First-principles data

crystal & symmetry & functional & result \\
\hline
Rb$_{2}$Se$_{3}$ & No. 36 & SevenNet-l3i5 (machine-learned potential) & conventional cell volume 720.2 Å³; number of atoms in the cell 20; volume per atom 36.01 Å³ \\
B2 TiRu & - & PBEsol+SOC & cell volume (2 atoms) 28.31 Å³ \\
Sn$_{3}$CdO$_{4}$ & No. 12 & rev-vdW-DF2 & unit-cell volume 528.7 Å³; number of atoms in the cell 32 \\
AlB$_{2}$P$_{3}$ & No. 164 & PBE+D3(BJ) & volume of the unit cell 179.8 Å³; number of formula units Z 2; volume per atom 14.98 Å³ \\
lead tetraborate & No. 31 & MS2 & conventional cell volume (24 atoms) 204.0 Å³ \\
half-Heusler LuPtBi & F-43m & PBE0 & conventional cell volume 289.9 Å³; number of formula units Z 4 \\
Zr$_{2}$TiAu & No. 123 & r²SCAN-L & cell volume V 80.60 Å³; number of formula units Z 1 \\
La2PdCu & P4/mmm & DFT-PBEsol & conventional cell volume 93.34 Å³; number of formula units Z 1 \\
LaPd$_{2}$Ge$_{2}$ & No. 139 & SevenNet-0 (machine-learned potential) & unit cell volume (Z = 2) 198.6 Å³; volume per atom 19.86 Å³ \\
POFCl$_{2}$ & No. 14 & rVV10 & conventional cell volume 418.3 Å³; number of atoms in the cell 20; volume per atom 20.91 Å³ \\
tetragonal silver thiogallate & - & PET-OMat-S+D3(BJ) (machine-learned potential) & volume of the unit cell (16 atoms) 339.8 Å³ \\
ScZrV2Sb2 & I4mm & DFT (r2SCAN) & unit-cell volume (12 atoms) 240.2 Å³; volume per atom 20.02 Å³ \\
antiperovskite Ba$_{3}$SnO & No. 221 & MACE-MPA-0 (machine-learned potential) & unit cell volume (5 atoms) 165.8 Å³; volume per atom 33.16 Å³ \\
Ti$_{2}$Ir$_{5}$GaB$_{2}$ & No. 127 & DFT (r2SCAN) & unit-cell volume 257.4 Å³; number of formula units Z 2 \\
NaGaSi & P63/mmc & mBEEF & unit-cell volume 135.9 Å³; number of formula units Z 2 \\
Pb$_{2}$SnSTe$_{2}$ & No. 164 & DFT (r2SCAN) & cell volume 185.7 Å³; number of atoms in the cell 6 \\